First-principles data

crystal	space group	method	remark	result	measured
SiSe2	P21/c	HSE06	-	ε_inf 4.96; refractive index (RI) 2.23; double refraction 0.175; reflectivity below the band gap 0.145; electronic polarizability volume 11.0 Å³ per formula unit	-
K4CaU3O12	#229	r2SCAN	has imaginary modes	ε_inf 4.12; ionic dielectric constant 10.4; refractive index (RI) 2.03; double refraction 0.000; reflectivity below the band gap 0.116; electronic polarizability volume 38.8 Å³ per formula unit	-
Cs3LaI6	#84	r²SCAN and r²SCAN+rVV10	-	ε_inf 3.40; ionic dielectric constant 4.64; refractive index (RI) 1.84; double refraction 0.009; reflectivity below the band gap 0.088; electronic polarizability volume 51.0 Å³ per formula unit	-
Mo(PO4)F	#12	HSE06	-	ε_inf 3.35; refractive index (RI) 1.83; double refraction 0.223; reflectivity below the band gap 0.086; electronic polarizability volume 9.62 Å³ per formula unit	-
FeCl2	C2/m	r²SCAN+U+rVV10 and HSE06	-	ε_inf 3.36; ionic dielectric constant 2.79; refractive index (RI) 1.83; double refraction 0.197; reflectivity below the band gap 0.086; electronic polarizability volume 6.79 Å³ per formula unit	FeCl2 (lawrencite, R-3m): refractive index 1.567 (at 589 nm)
Cs(NH3)NH2	#62	r2SCAN	-	ε_inf 2.70; ionic dielectric constant 4.40; refractive index (RI) 1.64; double refraction 0.089; reflectivity below the band gap 0.059; electronic polarizability volume 8.19 Å³ per formula unit	-
K2Cd(N3)4	#12	HSE06	-	ε_inf 2.61; refractive index (RI) 1.62; double refraction 0.448; reflectivity below the band gap 0.056; electronic polarizability volume 20.0 Å³ per formula unit	-
BaGaAlSe4	#125	HSE06	-	ε_inf 5.10; refractive index (RI) 2.26; double refraction 0.190; reflectivity below the band gap 0.149; electronic polarizability volume 27.6 Å³ per formula unit	-
Cu4TiS4	#121	HSE06	-	ε_inf 7.50; refractive index (RI) 2.74; double refraction 0.016; reflectivity below the band gap 0.216; electronic polarizability volume 25.3 Å³ per formula unit	-
MgGa2Te2Se2	#1	HSE06	-	ε_inf 6.64; refractive index (RI) 2.58; double refraction 0.109; reflectivity below the band gap 0.194; electronic polarizability volume 31.1 Å³ per formula unit	-
SrSnSiO5	C2/c	HSE06	-	ε_inf 3.12; refractive index (RI) 1.77; double refraction 0.045; reflectivity below the band gap 0.077; electronic polarizability volume 10.2 Å³ per formula unit	-
Zn2Ti3O8	#212	HSE06	-	ε_inf 4.48; refractive index (RI) 2.12; double refraction 0.000; reflectivity below the band gap 0.128; electronic polarizability volume 18.8 Å³ per formula unit	-
BaCa3(CO3)4	#155	r2SCAN	has imaginary modes	ε_inf 2.61; refractive index (RI) 1.62; double refraction 0.161; reflectivity below the band gap 0.056; electronic polarizability volume 22.5 Å³ per formula unit; largest ω_LO among the polar modes 1577 cm^-1	-
RbInTe2	I4/mcm	HSE06	-	ε_inf 6.29; refractive index (RI) 2.51; double refraction 0.411; reflectivity below the band gap 0.185; electronic polarizability volume 21.9 Å³ per formula unit	-
Ag2NiInF7	Imma	HSE06	-	ε_inf 2.48; refractive index (RI) 1.57; double refraction 0.023; reflectivity below the band gap 0.050; electronic polarizability volume 12.2 Å³ per formula unit	-
Mg6NiFeO8	#47	r²SCAN+U and HSE06	-	ε_inf 3.51; ionic dielectric constant 7.03; refractive index (RI) 1.87; double refraction 0.008; reflectivity below the band gap 0.092; electronic polarizability volume 16.3 Å³ per formula unit	-